DFT results

Cr6AlSn (R-3, No. 148) by DFT-r2SCAN -> Fermi-level density of states 0.53 per eV per atom
Yb5Co4Si14 (P21/c, No. 14) by DFT-r2SCAN -> Fermi-level density of states 0.73 per eV per atom
Nb2W3 (I4/mmm, No. 139) by DFT-r2SCAN -> Fermi-level density of states 0.47 per eV per atom
Tl2MnBr4Cl (P4/mmm, No. 123) by r²SCAN+U+rVV10 -> Fermi-level density of states 0.16 per eV per atom
Ti4CuSnC2 (P-6m2, No. 187) by DFT-r2SCAN -> Fermi-level density of states 0.57 per eV per atom
SrPt2Al2 (P4/nmm, No. 129) by DFT-r2SCAN -> Fermi-level density of states 0.47 per eV per atom
MgGa4Al3 (Pmma, No. 51) by DFT-r2SCAN -> Fermi-level density of states 0.35 per eV per atom
Zr3Ni3Zn (Cmcm, No. 63) by DFT-r2SCAN -> Fermi-level density of states 0.93 per eV per atom
La3Ag4Si4 (Immm, No. 71) by DFT-r2SCAN -> Fermi-level density of states 0.28 per eV per atom
MnFe15 (Pm-3m, No. 221) by DFT-r2SCAN -> Fermi-level density of states 0.52 per eV per atom
Y8PTe4S3 (R-3m, No. 166) by r²SCAN+rVV10 -> Fermi-level density of states 0.26 per eV per atom
Y3Pt2Zn9 (Immm, No. 71) by DFT-r2SCAN -> Fermi-level density of states 0.41 per eV per atom
GdMg2Ag (Fm-3m, No. 225) by DFT-r2SCAN -> Fermi-level density of states 0.39 per eV per atom
CoNiPd3 (P21/m, No. 11) by DFT-r2SCAN -> Fermi-level density of states 0.91 per eV per atom
K3Cu2Br2Cl5 (I4/mmm) by r²SCAN+U+rVV10 -> Fermi-level density of states 0.17 per eV per atom
ZnNb6Te8 (P-3, No. 147) by DFT-r2SCAN -> Fermi-level density of states 0.44 per eV per atom
Rh4Sn5 (Fmmm, No. 69) by DFT-r2SCAN -> Fermi-level density of states 0.33 per eV per atom
Nb3Fe5Co3Al (P3m1, No. 156) by DFT-r2SCAN -> Fermi-level density of states 0.95 per eV per atom
Sr3Mg2Al7 (R-3m, No. 166) by DFT-r2SCAN -> Fermi-level density of states 0.40 per eV per atom
CaLa3Bi4 (Pm-3m) by r²SCAN+rVV10 -> Fermi-level density of states 0.57 per eV per atom
Sr8Au2Sn (C2/m, No. 12) by DFT-r2SCAN -> Fermi-level density of states 0.50 per eV per atom
Ca2Pt2Al (C2/c, No. 15) by DFT-r2SCAN -> Fermi-level density of states 0.33 per eV per atom
ZrNb3Zn8 (P3m1, No. 156) by DFT-r2SCAN -> Fermi-level density of states 0.47 per eV per atom
Y5Zn2Ga (I4/mcm, No. 140) by DFT-r2SCAN -> Fermi-level density of states 0.66 per eV per atom